DFT results

Task: estimate the phonons alone in r²SCAN, at 300 K result for MoSi2-type Ti$_2$Zn (I4/mmm, No. 139).
Answer: mean free path of electrons at 300 K in r2SCAN, with any correction for spin-orbit coupling 2.7 nm and phonon-limited resistivity at 300 K in r2SCAN, with any correction for spin-orbit coupling 45.52 μΩ cm

Task: estimate the the Boltzmann equation for a metal (on r²SCAN's electron-phonon coupling, with PBEsol's spin-orbit correction) result for Ta2Nb2C3 (C2/m).
Answer: mean free path of electrons at 300 K in r2SCAN, with any correction for spin-orbit coupling 6.5 nm, phonon-limited resistivity at 300 K 24.54 μΩ cm, resistivity at 300 K of a square wire 8 nm wide in r2SCAN, with any correction for spin-orbit coupling 37.1 μΩ cm, Drude lifetime of the electrons at 300 K in r2SCAN, with any correction for spin-orbit coupling 11.3 fs, ratio of the highest to the lowest resistivity by direction in r2SCAN, with any correction for spin-orbit coupling 1.24 and phonon-limited resistivity at 300 K along the best direction in r2SCAN, with any correction for spin-orbit coupling 22.35 μΩ cm

Q: What does the Boltzmann equation for a metal (on r²SCAN's electron-phonon coupling, with PBEsol's spin-orbit correction) give for Mg2IrCu3 (R-3m)?
A: The mean free path of electrons at 300 K in r2SCAN, with any correction for spin-orbit coupling is 9.2 nm, the phonon-limited resistivity at 300 K is 15.61 μΩ cm, the resistivity at 300 K of a square wire 8 nm wide in r2SCAN, with any correction for spin-orbit coupling is 25.9 μΩ cm, the Drude lifetime of the electrons at 300 K in r2SCAN, with any correction for spin-orbit coupling is 17.0 fs, the ratio of the highest to the lowest resistivity by direction in r2SCAN, with any correction for spin-orbit coupling is 1.65 and the phonon-limited resistivity at 300 K along the best direction in r2SCAN, with any correction for spin-orbit coupling is 13.56 μΩ cm.